## Li2TaNbO6 in R3, Li-site Mn (Mn_Li), site at 0 0 0, multiplicity 3, Wyckoff letter a
r2SCAN with HSE06 band edges results
remark: further charges may be stable
ZPL energy for hole capture by the +2 charge state: 2.70 eV
Franck-Condon shift dFC for capture of a hole by a center of charge +2: 1.32 eV
average phonon energy for hole capture in charge state +2: 59 meV
Huang–Rhys factor S (lower bound, hole capture, q = +2): 22.5
classical hole capture barrier from the configuration coordinate diagram (initial charge +2): 0.36 eV
peak emission energy Eem for hole capture at charge +2 (if radiative): 1.38 eV